{"compound": "SrGeSeO6", "space_group": "P-31c", "method": "r2SCAN meta-GGA", "unit cell volume [Å³]": 226.6, "number of atoms in the cell": 18, "volume per atom [Å³]": 12.59}
{"compound": "LaTcRh2Ga2", "space_group": "Cmmm", "method": "r2SCAN meta-GGA", "unit cell volume (Z = 2) [Å³]": 213.8}
{"compound": "Zn3InGaN4", "space_group": "P63mc", "method": "r2SCAN meta-GGA", "unit cell volume (Z = 2) [Å³]": 225.5}
{"compound": "LaHfIr2Al", "space_group": "I-4m2", "method": "r2SCAN meta-GGA", "unit cell volume (Z = 2) [Å³]": 206.1, "volume per atom [Å³]": 20.61}
{"compound": "CaZn2N2", "space_group": "P-3m1", "method": "r2SCAN meta-GGA", "unit cell volume (5 atoms) [Å³]": 61.66}
{"compound": "TiTaNbCo", "space_group": "F-43m", "method": "HSE06 hybrid DFT", "unit cell volume (Z = 4) [Å³]": 243.2}
{"compound": "orthorhombic CrB", "method": "r2SCAN meta-GGA", "unit cell volume (8 atoms) [Å³]": 65.81}
{"compound": "Na2MgCl4", "space_group": "Cmmm", "method": "SevenNet-l3i5 (machine-learned potential)", "unit cell volume [Å³]": 350.8, "number of formula units Z": 2}